{"compound": "YPd4AuAl2", "space_group": "I4/mmm", "method": "DFT (r2SCAN)", "Vzz at the Y nucleus [×10²¹ V/m²]": -2.23, "ηQ(Y)": 0.00, "Vzz at the Pd nucleus [×10²¹ V/m²]": -2.20, "Pd NQCC (absolute value) [MHz]": 35.1, "highest-frequency Pd NQR line [MHz]": 10.5}
{"compound": "Pb2MnTeO6", "space_group": "Fm-3m", "method": "r²SCAN+U", "Vzz at the Pb nucleus [×10²¹ V/m²]": -0.14, "ηQ(Pb)": 0.00, "Vzz at the Mn nucleus [×10²¹ V/m²]": -0.051, "ηQ(Mn)": 0.00, "Mn NQCC (absolute value) [MHz]": 0.411, "highest-frequency Mn NQR line [MHz]": 0.123}
{"compound": "ScGaTe2", "space_group": "R-3m", "method": "r²SCAN+rVV10", "Vzz at the Sc nucleus [×10²¹ V/m²]": -0.63, "ηQ(Sc)": 0.00, "Sc NQCC (absolute value) [MHz]": 3.36, "highest-frequency Sc NQR line [MHz]": 0.720, "Vzz at the Ga nucleus [×10²¹ V/m²]": 0.38, "ηQ(Ga)": 0.00}
{"compound": "RbMgCl3", "space_group": "P63/mmc", "method": "r²SCAN+rVV10", "Vzz at the Mg nucleus [×10²¹ V/m²]": -0.095, "ηQ(Mg)": 0.00, "Mg NQCC (absolute value) [MHz]": 0.459, "highest-frequency Mg NQR line [MHz]": 0.138}
{"compound": "La3ZnGe3", "space_group": "Imm2", "method": "DFT (r2SCAN)", "Vzz at the Zn nucleus [×10²¹ V/m²]": 1.70, "ηQ(Zn)": 0.96, "Zn NQCC (absolute value) [MHz]": 5.01, "highest-frequency Zn NQR line [MHz]": 1.33}
{"compound": "NaMnNpBr6", "space_group": "P-31c", "method": "r²SCAN+U", "Vzz at the Na nucleus [×10²¹ V/m²]": -0.023, "ηQ(Na)": 0.00, "Na NQCC (absolute value) [MHz]": 0.057, "highest-frequency Na NQR line [MHz]": 0.028, "Vzz at the Mn nucleus [×10²¹ V/m²]": -0.017, "ηQ(Mn)": 0.00}
{"compound": "YTe2S", "space_group": "Cmcm", "method": "r²SCAN+rVV10", "Vzz at the Y nucleus [×10²¹ V/m²]": -5.59, "ηQ(Y)": 0.00, "Vzz at the S nucleus [×10²¹ V/m²]": -4.59, "ηQ(S)": 0.16, "S NQCC (absolute value) [MHz]": 7.70, "highest-frequency S NQR line [MHz]": 3.87}
{"compound": "C18H32Cl2N2O4", "space_group": "P-1", "method": "r²SCAN+rVV10", "Vzz at the N nucleus [×10²¹ V/m²]": -3.37, "ηQ(N)": 0.05, "N NQCC (absolute value) [MHz]": 1.67, "highest-frequency N NQR line [MHz]": 1.27, "Vzz at the Cl nucleus [×10²¹ V/m²]": 34.8, "ηQ(Cl)": 0.13}
{"compound": "Nb4AuGaC2", "space_group": "P-6m2", "method": "DFT (r2SCAN)", "Vzz at the Ga nucleus [×10²¹ V/m²]": -14.8, "ηQ(Ga)": 0.00, "Ga NQCC (absolute value) [MHz]": 61.1, "highest-frequency Ga NQR line [MHz]": 30.5, "Vzz at the C nucleus [×10²¹ V/m²]": 0.01}
{"compound": "Fe6NiGe", "space_group": "C2/m", "method": "DFT (r2SCAN)", "Vzz at the Ni nucleus [×10²¹ V/m²]": 1.73, "ηQ(Ni)": 0.17, "Ni NQCC (absolute value) [MHz]": 6.76, "highest-frequency Ni NQR line [MHz]": 3.39, "Vzz at the Ge nucleus [×10²¹ V/m²]": 1.24, "ηQ(Ge)": 0.10}
{"compound": "ScCrPt4Ga2", "space_group": "P4/mmm", "method": "DFT (r2SCAN)", "Vzz at the Sc nucleus [×10²¹ V/m²]": -1.55, "ηQ(Sc)": 0.00, "Sc NQCC (absolute value) [MHz]": 8.27, "highest-frequency Sc NQR line [MHz]": 1.77, "Vzz at the Cr nucleus [×10²¹ V/m²]": -2.91, "ηQ(Cr)": 0.00}
{"compound": "Sr3Pt4Al4", "space_group": "I-43m", "method": "DFT (r2SCAN)", "Vzz at the Sr nucleus [×10²¹ V/m²]": -7.23, "ηQ(Sr)": 0.00, "Sr NQCC (absolute value) [MHz]": 53.3, "highest-frequency Sr NQR line [MHz]": 8.88, "Vzz at the Al nucleus [×10²¹ V/m²]": -1.02, "ηQ(Al)": 0.00}
{"compound": "AgCo5S8", "space_group": "F-43m", "method": "DFT (r2SCAN)", "Vzz at the Ag nucleus [×10²¹ V/m²]": 0.00}
{"compound": "TeSeBr", "space_group": "Cmcm", "method": "r²SCAN+rVV10", "Vzz at the Te nucleus [×10²¹ V/m²]": -69.7, "ηQ(Te)": 0.01, "Vzz at the Se nucleus [×10²¹ V/m²]": -7.11, "ηQ(Se)": 0.95, "Vzz at the Br nucleus [×10²¹ V/m²]": -28.1, "ηQ(Br)": 0.44}
{"compound": "LaMgCu2Ge2", "space_group": "P-3m1", "method": "DFT (r2SCAN)", "Vzz at the Ge nucleus [×10²¹ V/m²]": 4.89, "ηQ(Ge)": 0.00, "Ge NQCC (absolute value) [MHz]": 23.2, "highest-frequency Ge NQR line [MHz]": 3.86}
{"compound": "ordered Rb0.75K0.25TlCl2", "space_group": "R-3m", "method": "r²SCAN+rVV10", "Vzz at the Rb nucleus [×10²¹ V/m²]": 0.58, "ηQ(Rb)": 0.16, "Rb NQCC (absolute value) [MHz]": 1.88, "highest-frequency Rb NQR line [MHz]": 0.943, "Vzz at the K nucleus [×10²¹ V/m²]": -0.22, "ηQ(K)": 0.00}